Within PET-MAD-S 1.6 (machine-learned potential), the Ta-Ir-Cu compound TaIrCu2 (I4/mmm) is found to have a cell volume V (8 atoms) of 111.0 Å³ and a volume per atom of 13.88 Å³. O6 Si2 Sr1 Zn1 (R-3) was studied in MACE-MPA-0 (machine-learned potential), where its cell volume V (hexagonal axes, 30 atoms) equals 374.9 Å³. Within r2SCAN meta-GGA, FeV2Se4 (iron vanadium selenide) (C2/m) is found to have a cell volume V of 270.5 Å³, a number of atoms in the cell of 14 and a volume per atom of 19.32 Å³. Within GGA-PBEsol, GeSi3O8 (C2/m) is found to have a cell volume V of 199.7 Å³, a number of atoms in the cell of 24 and a volume per atom of 8.321 Å³. Within r2SCAN+U, Y2NiMnO6 (yttrium nickel manganite) (P21/c) is found to have a cell volume V (20 atoms) of 217.0 Å³. the La-Rh-Al compound LaRh3Al2 (P6/mmm) was studied in HSE12s+SOC, where its cell volume V (Z = 1) equals 102.8 Å³ and its volume per atom equals 17.14 Å³. Bi4 O4 Sb6 Ta19 Y4 (P1) was studied in r2SCAN+rVV10, where its cell volume V (Z = 1) equals 713.0 Å³. Within r2SCAN+U, H2 Mn3 O6 (C2/m) is found to have a cell volume V of 197.1 Å³, a number of atoms in the cell of 22 and a volume per atom of 8.960 Å³. Within r2SCAN meta-GGA, Ca3HgCu2O6 (calcium mercury copper oxide) (P2/m) is found to have a cell volume V of 152.2 Å³ and a number of atoms in the cell of 12. Co4 Ge1 Mn2 P1 (P4/mmm) was studied in r2SCAN meta-GGA, where its cell volume V (8 atoms) equals 89.36 Å³ and its volume per atom equals 11.17 Å³. ZnMnN2 (zinc manganese nitride) (P1) was studied in r2SCAN meta-GGA, where its cell volume V (16 atoms) equals 178.9 Å³. Within SevenNet-0+D3(BJ) (machine-learned potential), C26H12F2N2O4 (P21/c) (remark: doubtful: it relaxed to a cell whose proportions differ from the given one's by over 8%) is found to have a cell volume V (Z = 2) of 934.4 Å³ and a volume per atom of 10.16 Å³. Within HSE06 hybrid DFT, I6 In1 Mn1 Sn1 Tl1 (R3) is found to have a cell volume V (hexagonal axes, 30 atoms) of 1248 Å³ and a volume per atom of 41.61 Å³. Within GGA-PBEsol, V-phase Sc2AlSi2 is found to have a cell volume V of 170.2 Å³, a number of formula units Z of 2 and a volume per atom of 17.02 Å³. Within GGA-PBE, Li2SrSi2 (lithium strontium silicide) (I4/mmm) is found to have a cell volume V of 212.1 Å³, a number of formula units Z of 2 and a volume per atom of 21.21 Å³. Within r2SCAN+rVV10, TlBiSe2 (thallium bismuth diselenide) (R-3m) is found to have a cell volume V (hexagonal axes, 12 atoms) of 353.8 Å³. Within GAM, Br1 F3 Pd1 Rb1 Tl1 (Pm) is found to have a cell volume V of 168.6 Å³ and a number of formula units Z of 1. Within MACE-MPA-0 (machine-learned potential), the Cr-Mn-Ga compound Cr3MnGa2 (P4mm) is found to have a cell volume V (6 atoms) of 77.13 Å³ and a volume per atom of 12.85 Å³. CuPt-ordered In2PAs (R3m) was studied in GGA-PBEsol, where its cell volume V (hexagonal axes) equals 321.5 Å³ and its number of formula units Z equals 3. C1 Ge2 Si3 (Imm2) was studied in PET-MAD-S 1.6 (machine-learned potential), where its cell volume V equals 202.4 Å³ and its number of formula units Z equals 2. Within DFT-LDA, LiAgNb2O6 (lithium silver niobium oxide) (R3) is found to have a cell volume V (hexagonal axes) of 334.8 Å³, a number of formula units Z of 3 and a volume per atom of 11.16 Å³. Within GGA-PBEsol, the Zr-Rh-In compound ZrRhIn (Amm2) is found to have a cell volume V of 109.4 Å³ and a number of formula units Z of 2. AgAlTe2 (silver aluminum ditelluride) (R-3m) was studied in PET-OMAD-S (machine-learned potential), where its cell volume V (hexagonal axes) equals 286.0 Å³ and its number of formula units Z equals 3. Within DFT-LDA, Rb2NaInCl6 (Fm-3m) is found to have a cell volume V of 1047 Å³ and a number of formula units Z of 4.